Zr3Ti3CoZn2 in P-62m, No. 189 by PBE => total magnetic moment 0.00 μB per formula unit
W2Mo4CoRu3 in Amm2, No. 38 by r2SCAN (remark: another spin order may be lower) => magnetic moment per formula unit 2.84 μB